{"formula": "hexagonal GaInS3", "sg": "P61, no. 169", "xc": "G0W0 from r2SCAN", "offset of the lowest direct bandgap above the fundamental bandgap in one-shot GW before excitonic corrections [eV]": 0.02}